Crystal	Space group	Method	Result
Pd2Fe3	#123	r²SCAN	unit cell volume 133.0 Å³; number of atoms in the cell 10
Ga3In3Y2N8	#156	PBEsol	cell volume V 231.9 Å³; number of formula units Z 1
AuGeBi	#156	r²SCAN	volume of the conventional unit cell (3 atoms) 70.61 Å³
Na2BaC2O6	#148	r2SCAN+rVV10	conventional cell volume (hexagonal axes) 446.5 Å³; number of formula units Z 3; volume per atom 13.53 Å³
AlSr2S3	#13	r²SCAN	cell volume 1932 Å³; number of formula units Z 12; volume per atom 26.84 Å³
Sr3Al2O6	I4/mmm	LDA	cell volume (22 atoms) 273.7 Å³
In3AuPt2La3	#189	SevenNet-l3i5 (machine-learned potential)	volume of the conventional unit cell (9 atoms) 223.5 Å³; volume per atom 24.83 Å³
MgCaSb	#139	r²SCAN	volume of the unit cell (Z = 4) 321.2 Å³